Simulation summary

CdRbP (space group P4/nmm) / PBEsol / cell volume (Z = 2): 160.5 Å³ / volume per atom: 26.75 Å³
ZnBeS2 (space group P-4m2) / LAK / volume of the conventional unit cell: 69.48 Å³ / number of atoms in the cell: 4
In9Zr2Hf (space group Fmmm) / HSE06 / cell volume V (48 atoms): 1068 Å³
Hf2Ba2P3Cl3 (space group P-6m2) / PBE / volume of the conventional unit cell (10 atoms): 264.2 Å³ / volume per atom: 26.42 Å³